| formula | space group | method | total magnetic moment [μB/formula unit] |
|---|---|---|---|
| Na2Si2S5 | Pbcn | HSE | 0.00 |
| YGe2Si6O | R-3m | r²SCAN | 0.00 |
| ZrPtGe | P-6m2 | r²SCAN | 0.00 |
| V2W7N10 | P4/mbm | r²SCAN | 0.00 |